{"formula": "C12H18BrNO3", "sg": "P21", "xc": "r2SCAN+rVV10", "energy above the convex hull [meV atom⁻¹]": 182, "cohesive energy [eV/atom]": 4.54, "mass density [g cm⁻³]": 1.59}